Computed values

With r2SCAN+rVV10, we obtain for Cs2FeVSe4 in P4222 (remark: the magnetic order is undecided) a magnetic moment of 0.00 μB/formula unit.

Calculations on GaNi2Ge3 in R3m with DFT (r2SCAN) yield a magnetic moment of 0.00 μB/formula unit.

Calculations on HfFeAl in Cmcm with DFT (r2SCAN) yield a magnetic moment of 1.4 μB/formula unit.

Calculations on Ni3ZnO4 in P-3m1 with r2SCAN+U yield a magnetic moment of 0.22 μB/formula unit.